Calculated properties

formula; space group; functional; total spin moment [μB/formula unit]
Ni₃Fe₃Se₅S₃; Pm; DFT-r2SCAN; 0.13
NpTe₂; P4/nmm; DFT (LDA); 3.95